Simulation summary

According to hybrid DFT (HSE06), the lutetium uranium hafnium oxide Lu₂UHfO₈ (No. 119) has a total spin moment of 0.00 μB/formula unit.
According to rev-vdW-DF2, the palladium rhodium selenide Pd₂RhSe₄ (No. 166) has a total spin moment of 0.00 μB/formula unit.
According to hybrid DFT (HSE06), CaLaCo4As4 (P4/mmm) has a total spin moment of 4.37 μB/formula unit.
At the DFT (r2SCAN) level, the La-Co-Zn compound La₃CoZn (No. 12) shows a total spin moment of 0.00 μB/formula unit.
According to DFT (r2SCAN), the cesium bismuth antimonide Cs₄BiSb₃ (No. 2) has a total spin moment of 0.00 μB/formula unit.
At the r2SCAN+rVV10 level, LaPtTe (P63/mmc) shows a total spin moment of 0.00 μB/formula unit.
According to DFT (r2SCAN), the dysprosium iron gallium germanide DyFe₆GaGe₅ (No. 187) (remark: 4f moments left out) has a total spin moment of 0.00 μB/formula unit.
At the DFT (r2SCAN) level, the silver indium iodide AgInI₂ (No. 140) shows a total spin moment of 0.00 μB/formula unit.
According to DFT (r2SCAN), Ru₁₈Ni₆Ca₉K₂P₂₄ (No. 35) has a total spin moment of 0.00 μB/formula unit.
At the DFT (r2SCAN) level, TaBa₂O₃N (No. 36) shows a total spin moment of 0.00 μB/formula unit.
According to DFT-LDA, the copper nickel oxide CuNiO₂ (No. 47) has a total spin moment of 0.00 μB/formula unit.
According to vdW-DF3-opt2, Cs5Ag2Cl4 (I4/mmm) has a total spin moment of 0.00 μB/formula unit.